| compound | space group | functional | result |
|---|---|---|---|
| SrAg<sub>2</sub>SnS<sub>4</sub> | I222 | DFT (r2SCAN) | elastic modulus c<sub>11</sub> 100 GPa; elastic modulus c<sub>12</sub> 37.4 GPa; elastic modulus c<sub>13</sub> 32.4 GPa; elastic modulus c<sub>22</sub> 46.8 GPa; elastic modulus c<sub>23</sub> 29.1 GPa; elastic modulus c<sub>33</sub> 53.6 GPa |
| ordered Hf<sub>0.5</sub>Zr<sub>0.5</sub>As | P6<sub>3</sub>mc | DFT (r2SCAN) | elastic modulus c<sub>11</sub> 190 GPa; elastic modulus c<sub>12</sub> 91.1 GPa; elastic modulus c<sub>13</sub> 99.0 GPa; elastic modulus c<sub>33</sub> 220 GPa; elastic modulus c<sub>44</sub> 118 GPa |
| Fe<sub>6</sub>Ga<sub>5</sub> | C2/m | DFT (r2SCAN) | elastic modulus c<sub>46</sub> 2.2 GPa |
| PtAg<sub>3</sub> | Pm-3m | DFT (r2SCAN) | elastic modulus c<sub>11</sub> 164 GPa; elastic modulus c<sub>12</sub> 123 GPa; elastic modulus c<sub>44</sub> 52.9 GPa |
| Y<sub>3</sub>Pd<sub>4</sub>In<sub>2</sub> | C2/m | DFT (r2SCAN) | elastic modulus c<sub>44</sub> 38.9 GPa; elastic modulus c<sub>55</sub> 31.2 GPa; elastic modulus c<sub>66</sub> 37.6 GPa; elastic modulus c<sub>15</sub> 3.8 GPa; elastic modulus c<sub>25</sub> 11.5 GPa; elastic modulus c<sub>35</sub> 7.3 GPa |
| Ta6WFe5 | Cmmm | DFT (r2SCAN) | elastic modulus c<sub>11</sub> 318 GPa; elastic modulus c<sub>12</sub> 153 GPa; elastic modulus c<sub>13</sub> 139 GPa; elastic modulus c<sub>22</sub> 314 GPa; elastic modulus c<sub>23</sub> 141 GPa; elastic modulus c<sub>33</sub> 337 GPa |
| BiMgCrO5 | P21/c | r2SCAN+U | elastic modulus c<sub>44</sub> 15.9 GPa; elastic modulus c<sub>55</sub> 57.6 GPa; elastic modulus c<sub>66</sub> 21.2 GPa; elastic modulus c<sub>15</sub> -4.7 GPa; elastic modulus c<sub>25</sub> -9.2 GPa; elastic modulus c<sub>35</sub> -14.1 GPa |
| ordered Sr<sub>0.25</sub>Ca<sub>0.75</sub>Mg<sub>2</sub> | R3m | DFT (r2SCAN) | elastic modulus c<sub>11</sub> 61.9 GPa; elastic modulus c<sub>12</sub> 16.6 GPa; elastic modulus c<sub>13</sub> 12.5 GPa; elastic modulus c<sub>33</sub> 65.6 GPa; elastic modulus c<sub>44</sub> 18.3 GPa; elastic modulus c<sub>14</sub> -5.5 GPa |
| Na2Ca(SO4)2 | C2/c | DFT (r2SCAN) | elastic modulus c<sub>11</sub> 80.1 GPa; elastic modulus c<sub>12</sub> 40.7 GPa; elastic modulus c<sub>13</sub> 21.8 GPa; elastic modulus c<sub>22</sub> 95.7 GPa; elastic modulus c<sub>23</sub> 42.0 GPa; elastic modulus c<sub>33</sub> 75.6 GPa |
| BaSrNi4Si2 | P-6m2 | DFT (r2SCAN) | elastic modulus c<sub>11</sub> 184 GPa; elastic modulus c<sub>12</sub> 71.8 GPa; elastic modulus c<sub>13</sub> 33.9 GPa; elastic modulus c<sub>33</sub> 127 GPa; elastic modulus c<sub>44</sub> 13.9 GPa |
| FeSnSbO6 | P42nm | r2SCAN+U and HSE06 | elastic modulus c<sub>11</sub> 263 GPa; elastic modulus c<sub>12</sub> 174 GPa; elastic modulus c<sub>13</sub> 149 GPa; elastic modulus c<sub>33</sub> 436 GPa; elastic modulus c<sub>44</sub> 104 GPa; elastic modulus c<sub>66</sub> 201 GPa |
| KCrP<sub>2</sub>S<sub>7</sub> | C2 | DFT (r2SCAN) | elastic modulus c<sub>11</sub> 79.2 GPa; elastic modulus c<sub>12</sub> 15.6 GPa; elastic modulus c<sub>13</sub> 8.3 GPa; elastic modulus c<sub>22</sub> 54.0 GPa; elastic modulus c<sub>23</sub> 6.1 GPa; elastic modulus c<sub>33</sub> 24.2 GPa |
| TiCuSi | Pnma | DFT (r2SCAN) | elastic modulus c<sub>44</sub> 113 GPa; elastic modulus c<sub>55</sub> 77.3 GPa; elastic modulus c<sub>66</sub> 98.4 GPa |
| K2Ru(SO4)2·6H2O | P21/c | DFT (r2SCAN) | elastic modulus c<sub>11</sub> 41.4 GPa; elastic modulus c<sub>12</sub> 22.7 GPa; elastic modulus c<sub>13</sub> 22.2 GPa; elastic modulus c<sub>22</sub> 46.1 GPa; elastic modulus c<sub>23</sub> 19.4 GPa; elastic modulus c<sub>33</sub> 48.8 GPa |
| MgNiGa<sub>5</sub> | P4/mmm | DFT (r2SCAN) | elastic modulus c<sub>11</sub> 133 GPa; elastic modulus c<sub>12</sub> 42.8 GPa; elastic modulus c<sub>13</sub> 63.3 GPa; elastic modulus c<sub>33</sub> 114 GPa; elastic modulus c<sub>44</sub> 12.8 GPa; elastic modulus c<sub>66</sub> 15.0 GPa |
| hexagonal palladium silicide | - | DFT (r2SCAN) | elastic modulus c<sub>11</sub> 253 GPa; elastic modulus c<sub>12</sub> 182 GPa; elastic modulus c<sub>13</sub> 169 GPa; elastic modulus c<sub>33</sub> 206 GPa; elastic modulus c<sub>44</sub> 103 GPa |
| Ba<sub>2</sub>GaSe<sub>4</sub> | P2<sub>1</sub>/c | r2SCAN+rVV10 | elastic modulus c<sub>44</sub> 13.4 GPa; elastic modulus c<sub>55</sub> 14.5 GPa; elastic modulus c<sub>66</sub> 19.6 GPa; elastic modulus c<sub>15</sub> -7.1 GPa; elastic modulus c<sub>25</sub> -1.8 GPa; elastic modulus c<sub>35</sub> 5.5 GPa |
| Ba<sub>2</sub>MgZrSe<sub>5</sub> | Cmc2<sub>1</sub> | r2SCAN+rVV10 | elastic modulus c<sub>44</sub> 22.8 GPa; elastic modulus c<sub>55</sub> 28.4 GPa; elastic modulus c<sub>66</sub> 27.7 GPa |
| Ga-1212 (Sr<sub>2</sub>YCu<sub>2</sub>GaO<sub>7</sub>) | - | DFT (r2SCAN) | elastic modulus c<sub>44</sub> 70.0 GPa; elastic modulus c<sub>55</sub> 50.3 GPa; elastic modulus c<sub>66</sub> 53.4 GPa |
| Co4InSb12 | Im-3 | DFT (r2SCAN) | elastic modulus c<sub>11</sub> 193 GPa; elastic modulus c<sub>12</sub> 39.3 GPa; elastic modulus c<sub>44</sub> 47.9 GPa |
| LaYMn<sub>4</sub>Si<sub>4</sub> | P4/mmm | DFT (r2SCAN) | elastic modulus c<sub>11</sub> 178 GPa; elastic modulus c<sub>12</sub> 38.1 GPa; elastic modulus c<sub>13</sub> 49.5 GPa; elastic modulus c<sub>33</sub> 169 GPa; elastic modulus c<sub>44</sub> 75.8 GPa; elastic modulus c<sub>66</sub> 64.2 GPa |
| Mg2CoWO6 | P21/c | r2SCAN+U | elastic modulus c<sub>11</sub> 261 GPa; elastic modulus c<sub>12</sub> 116 GPa; elastic modulus c<sub>13</sub> 97.1 GPa; elastic modulus c<sub>22</sub> 342 GPa; elastic modulus c<sub>23</sub> 120 GPa; elastic modulus c<sub>33</sub> 193 GPa |
| HfCoAs | Pnma | DFT (r2SCAN) | elastic modulus c<sub>11</sub> 303 GPa; elastic modulus c<sub>12</sub> 137 GPa; elastic modulus c<sub>13</sub> 126 GPa; elastic modulus c<sub>22</sub> 304 GPa; elastic modulus c<sub>23</sub> 146 GPa; elastic modulus c<sub>33</sub> 319 GPa |
| NiIr<sub>3</sub> | Pmmm | DFT (r2SCAN) | elastic modulus c<sub>11</sub> 633 GPa; elastic modulus c<sub>12</sub> 221 GPa; elastic modulus c<sub>13</sub> 161 GPa; elastic modulus c<sub>22</sub> 506 GPa; elastic modulus c<sub>23</sub> 239 GPa; elastic modulus c<sub>33</sub> 589 GPa |